First-principles data

ZnRe2O8 in P-3m1, sheet, 1 layer by rev-vdW-DF2 => cleaving energy 0.33 J/m2
monoclinic lithium promethium samarium sulfide (Li3Pm2SmS6) in C2/m by DFT (r2SCAN) (remark: 4f levels left out) => ΔE_hull 3 meV atom⁻¹, D_calc 4.17 g/cc
cubic intermetallic Cu3IrCd8 in Pm-3m by BEEF-vdW => bulk modulus 50 GPa
trigonal intermetallic Fe2Al in P-3m1 by DFT (PBEsol) => current-weighted average electron MFP ⟨ℓ⟩ at 300 K 15 nm, current spin polarization (majority spin positive) 66 %
kagome iron monostannide by DFT (r2SCAN) => axial strain εa (%) at a volume strain of 1% 0.30, percent change in lattice parameter c per 1% change in volume 0.39
orthorhombic silicon monoselenide (011) surface in Pnma by r2SCAN+D4 => specific surface energy 0.17 J/m2
monoclinic La3SbN2 in P21/m, temperature: 300 by derived from AMSET without the carriers' screening of phonons (r2SCAN's bands fitted to HSE06's, with spin-orbit coupling), and from the phonons' Boltzmann equation (r2SCAN) => n-type zT_max at 600 K with κ_lat extrapolated from 300 K 0.34
rhombohedral magnesium nickel antimonide (Mg4Ni5Sb4) in R3m by DFT (r2SCAN) => CIELAB lightness 62, CIELAB a* 5, CIELAB b* -15, C*ab 16
tetragonal intermetallic Y2MgFe2 in P4/mbm by DFT (r2SCAN) => DOS at EF 0.56 per eV per atom
hexagonal lanthanum cobalt boride (LaCo4B) in P6/mmm, (0001) facet, outermost layer 3 Co, subsurface LaB2 by DFT (r2SCAN) => work function φ 4.47 eV
La2ScMg5 in I4/mmm by DFT (r2SCAN) => CIELAB lightness 84, CIELAB a* -3, CIELAB b* 2, C*ab 4
rhombohedral ThHTeI in R3m by r2SCAN+rVV10 => maximum phonon wavenumber 1004 cm^-1, frequency of the uppermost LO branch as q → 0 1004 cm^-1, mean vibrational frequency 297 cm^-1, Debye temperature from the mean phonon frequency 569 K, largest gap in the phonon spectrum 555 cm^-1, E_ZPE 55.1 meV atom⁻¹